Calculated properties

According to r2SCAN meta-GGA, NiZn in I4_1/amd, tetragonal has a net magnetic moment of 0.00 μB/formula unit.

According to r2SCAN meta-GGA, Sc4S3 in I-43d, cubic has a total magnetic moment of 0.00 μB/formula unit.

According to r2SCAN+rVV10, Ba2SbBSe5 in Cm, monoclinic has a magnetic moment of 0.00 μB/formula unit.

According to DFT (PBEsol), TiAg3 in P4/nmm, tetragonal has a total spin moment of 0.00 μB per formula unit.

At the HSE06 hybrid DFT level, InAl3O6 in Pnma shows a net moment per formula unit of 0.00 μB.

At the r2SCANh level, AgBiO2 in C2/c, monoclinic shows a magnetic moment of 0.00 μB per formula unit.

At the r2SCAN+rVV10 level, Fe2Co in I4/mmm shows a total spin moment of 7.44 μB per formula unit.

At the r2SCAN meta-GGA level, ZrMn4P2 in P42/mnm shows a magnetic moment per formula unit of 0.00 μB.